Simulation summary

* orthorhombic ordered Sn0.5Ge0.5O2 [Cmmm, #65], -1.2% biaxial strain in the (100) plane: DFT-r2SCAN mean electron effective mass 0.23 m_e
* triclinic Li3VO4·8H2O [P1, #1]: r2SCAN+rVV10 mean electron effective mass 24.00 m_e
* monoclinic KMn2O(HPO4)(PO4) [P21/m, #11]: r2SCAN+U mean electron effective mass 1.90 m_e
* tetragonal CdAgPO4 [I-4, #82]: HLE17 mean electron effective mass 0.49 m_e
* tetragonal RbBaPaO4 [I4mm, #107]: DFT-r2SCAN mean electron effective mass 36.00 m_e
* monoclinic CaSi7N10 [Pc, #7]: DFT-r2SCAN mean electron effective mass 0.58 m_e
* rhombohedral Li4HgN2 [R-3m, #166]: mBJ mean electron effective mass 0.52 m_e
* monoclinic GaSc2AlN4 [Cm, #8]: rVV10 mean electron effective mass 0.42 m_e
* monoclinic KPuCl5 [C2/c, #15]: r2SCAN+rVV10 mean electron effective mass 22.00 m_e
* orthorhombic K2InSn2Cl7 [Imm2, #44]: r2SCAN+rVV10 mean electron effective mass 0.41 m_e
* spinel Mg2SiO4: DFT-r2SCAN mean electron effective mass 0.41 m_e
* monoclinic Al2Hf2O7 [C2/m, #12]: DFT-PBEsol mean electron effective mass 0.51 m_e
* orthorhombic CsPO3 [Pnma, #62]: DFT-r2SCAN mean electron effective mass 0.48 m_e
* monoclinic Na4Sr2SiP4 [Cc, #9]: DFT-r2SCAN mean electron effective mass 0.34 m_e
* NaICl2 [R-3m]: r2SCAN+rVV10 mean electron effective mass 0.61 m_e
* melilite-type Sr2ZnGe2OS6: DFT-r2SCAN mean electron effective mass 0.32 m_e